Computed values

Gd2Zr2O7 (Fd-3m) by HSE => volume of the unit cell 1177 Å³, number of formula units Z 8, volume per atom 13.37 Å³
V2MoSn (P4/mmm) by r²SCAN => volume of the unit cell 63.00 Å³, number of atoms in the cell 4
Mg3Ir2RhSi3 (P-62m) by GGA-PBEsol => volume of the unit cell (9 atoms) 131.0 Å³
MnPd4H (Cmmm) by r²SCAN => volume of the unit cell 308.6 Å³, number of formula units Z 4, volume per atom 12.86 Å³
HfTeF2 (P4/mmm) by GGA-PBEsol => volume of the unit cell 92.17 Å³, number of atoms in the cell 4
KLaHf2O6 (C2/m) by r²SCAN => volume of the unit cell (20 atoms) 374.1 Å³
WReTe4 (P-1) by rev-vdW-DF2 => volume of the unit cell (12 atoms) 311.5 Å³
Sc3Ni2Cu (P-3m1) by GGA-PBEsol => volume of the unit cell (12 atoms) 187.7 Å³